Crystal  Space group  Functional  Result  experimental value
rock-salt PbSe  -  PBEsol  unit-cell parameter a 6.098 Å; ρ_calc 8.384 g/cm^3; mean NN distance 3.049 Å; shortest Pb nearest-neighbour distance 3.049 Å; maximum first-shell Pb–neighbour separation r_max 3.049 Å  a = 6.12 Å (cubic, 298 K), density = 8.1 g/cm³ (300 K)
trigonal MgBaLi₂AsPO₈  P3  PBEsol  unit-cell parameter a 5.118 Å; unit-cell edge length c 7.150 Å  -
triclinic MoTe₄Br  P1̄  r2SCAN+rVV10  unit-cell parameter a 6.848 Å; lattice parameter b 7.890 Å; unit-cell edge length c 7.955 Å; ρ_calc 6.218 g/cm^3; mean NN distance 2.758 Å; average interlayer spacing 6.597 Å  -
tetragonal MoNbGe₄  P4/mmm  PBEsol  unit-cell parameter a 3.327 Å; unit-cell edge length c 8.335 Å; ρ_calc 8.629 g/cm^3; mean NN distance 2.705 Å  -